DFT-r2SCAN predicts that the Sr-Ru-Ir-Ga compound SrRu2IrGa4 (R-3m) has an E above hull of 109 meV atom⁻¹, a cohesive energy Ec of 4.49 eV atom⁻¹, an electronic density of states at the Fermi level N(EF) of 0.48 per eV per atom, a bare Sommerfeld coefficient of 9.12 mJ/(mol K²), a mass per unit volume of 8.87 g cm⁻³ and a ΔEf with SOC of -0.378 eV atom⁻¹.
PBEsol+DMFT predicts that TiZrCN (R3m) (-2.4% uniaxial strain along [1-100]) has a linear specific heat coefficient γ of 3.140 mJ/(mol K²).
DFT-PBEsol gives the Pt-Cu-Al compound PtCuAl2 (Fm-3m) a lowest q = 0 optical phonon frequency ν_opt (minus sign if imaginary) of 101.8 cm^-1, an average linear CTE at 300 K of 14.74 ×10⁻⁶ K⁻¹, a Grüneisen parameter at 300 K of 2.666, a molar heat capacity at constant pressure and 300 K of 95.64 J/(mol K) and a third-law entropy at 298.15 K of 135.44 J/(mol K).
DFT-r2SCAN gives the strontium magnesium indium germanide SrMg2InGe (I4mm) an E above hull of 14 meV atom⁻¹, a cohesive energy Ec of 2.77 eV atom⁻¹, an electronic density of states at the Fermi level N(EF) of 0.24 per eV per atom, a bare Sommerfeld coefficient of 2.80 mJ/(mol K²) and a mass per unit volume of 4.21 g cm⁻³.
DFT-r2SCAN predicts that the La-Pt-Ag compound LaPtAg (Pnma) has an E above hull of 0.0 meV atom⁻¹, a cohesive energy Ec of 5.01 eV atom⁻¹, an electronic density of states at the Fermi level N(EF) of 0.44 per eV per atom, a bare Sommerfeld coefficient of 3.09 mJ/(mol K²), a mass per unit volume of 10.78 g cm⁻³ and a ΔEf with SOC of -0.822 eV atom⁻¹.
PBEsol+DMFT gives bismuth nickelate (BiNiO3) (R-3c) a linear specific heat coefficient γ of 13.020 mJ/(mol K²).
r2SCAN+U gives the copper cobalt oxide Cu3Co4O12 (Im-3) an electronic density of states at the Fermi level N(EF) of 0.57 per eV per atom, a bare Sommerfeld coefficient of 25.5 mJ/(mol K²) and a mass per unit volume of 5.97 g cm⁻³.
PBEsol+DMFT gives orthorhombic Fe3B (Pnma) a linear specific heat coefficient γ of 66.80 mJ/(mol K²).
PET-MAD, harmonic, on a structure that the potential relaxed and DFT didn't predicts that AlHTe (P21/c) has a MLIP ratio of the top to the bottom of the first phonon gap (1 if gapless) of 1.44, a ZPE (MLIP) of 88.2 meV atom⁻¹ and a vibrational entropy at 298 K from a machine-learning potential of 72.9 J/(mol K).
r2SCAN+rVV10 predicts that CaCoP (P4/nmm) has an E above hull of 97 meV atom⁻¹, a cohesive energy Ec of 4.41 eV atom⁻¹, an electronic density of states at the Fermi level N(EF) of 0.47 per eV per atom, a bare Sommerfeld coefficient of 3.30 mJ/(mol K²) and a mass per unit volume of 3.85 g cm⁻³.
DFT-r2SCAN gives the Y-Fe-Al compound YFe2Al10 (Cmcm) an E above hull of 0.0 meV atom⁻¹, a cohesive energy Ec of 4.10 eV atom⁻¹, an electronic density of states at the Fermi level N(EF) of 0.28 per eV per atom, a bare Sommerfeld coefficient of 8.7 mJ/(mol K²) and a mass per unit volume of 3.91 g cm⁻³.
PBEsol+DMFT gives the Pd-Au-Bi compound Pd5AuBi (P4/mmm) a linear specific heat coefficient γ of 6.923 mJ/(mol K²).